At the r²SCAN level, Sr12Ag6Al (Im-3) shows a number of electrons outside the atoms per formula unit of 1.06.